{"compound": "Ge3P4", "space_group": "P-43m", "method": "PET-OMat-S (machine-learned potential)", "unit cell volume (7 atoms) [Å³]": 145.5}